Calculations on n-type carriers in C10H16Li4N2O10 (P-1, #2) with r2SCAN with spin–orbit coupling (remark: The electrons are so heavy that they may hop rather than move in bands, which the calculation assumes) yield a maximum S²σ/τ at room temperature of 6.9 ×10¹⁰ W/(m K² s), a maximum S²σ/τ at 600 K of 5.6 ×10¹⁰ W/(m K² s) and a maximum S²σ/τ at 900 K of 4.8 ×10¹⁰ W/(m K² s).
Calculations on KAuS (Cmcm, #63) (calculated at 300 K) with r2SCAN+rVV10 yield a median MFP of heat-carrying phonons of 8.7 nm, a median vg (heat carriers) of 1.5 km/s and a median phonon lifetime (heat-carrying modes) of 5.7 ps.
With GGA-PBEsol, we obtain for CaMgCu2Al2 (Cmmm) a magnetic moment per atom of 0.00 μB per atom.
Calculations on Y4Fe4Ga (C2/m) with r²SCAN yield an average net Bader charge per Y atom of 1.41 e, an average net Bader charge per Fe atom of -1.16 e and an average net Bader charge per Ga atom of -1.00 e.
With HSE06, we obtain for Na3Si3N5 (P21, #4) a formation energy per atom of -0.87 eV atom⁻¹.
Calculations on Ba3CoC4 (C2/m, #12) with HSE06 yield a formation energy per atom of 0.06 eV atom⁻¹.
Calculations on orthorhombic CaZrO3 (Pnma, #62) with CAM-B3LYP yield a strong-absorption onset (α = 10 μm⁻¹) of 9.133 eV, a reflectance (589 nm) of 8.255 %, a n at 589 nm of 1.806, an optical constant k at λ = 589 nm of 0.000, a n at 193 nm of 1.980 and an optical constant k at λ = 193 nm of 0.000. Experimentally, it has a refractive index of 2.06 (orthorhombic perovskite, at 589 nm, greatest principal value).
With r²SCAN, we obtain for Sc3Ni2Zn9 (Immm, #71) a width of the hyperbolic region of 0.00 eV and a ⟨ε2^inter⟩ (800–2500 nm) of 43.
With PBEsol+DMFT, we obtain for zircon-type LuVO4 (I41/amd) a largest local d moment surviving at long times in the paramagnet of 0.035 Bohr magnetons and a maximum instantaneous local moment of a d shell of 1.476 Bohr magnetons.
With r2SCAN+rVV10, we obtain for glassy As0.42Te0.4Ge0.18 (remark: a learned potential made the glass) an ion-clamped dielectric constant of 15.2 and a static dielectric constant ε0 of 22.7.
With r2SCAN+rVV10 with HSE06 band edges, we obtain for V_Hf in Ba2HfSe2S2 (I4/mmm, #139) (remark: further charges may be stable) a (0/+2) defect level above the top of the valence band of 0.77 eV, a (0/+2) defect level below the bottom of the conduction band of 0.64 eV, a (−4/0) defect level above the top of the valence band of 1.23 eV and a (−4/0) defect level below the bottom of the conduction band of 0.17 eV.
Calculations on InP5 (Pmc21) with HSE06 with spin–orbit coupling yield an intrinsic conductivity per unit relaxation time (σ/τ) at T = 600 K of 0.0011 ×10¹⁸ per Ω m s and an intrinsic conductivity per unit relaxation time (σ/τ) at T = 900 K of 0.036 ×10¹⁸ per Ω m s.